r2SCAN's bands with HSE06's correction to the gap (with spin-orbit coupling) predicts that NaInSe2 in R-3m (temperature: 600, carriers: electrons, doping: 19) has a calculated band gap including spin-orbit coupling of 1.80 eV.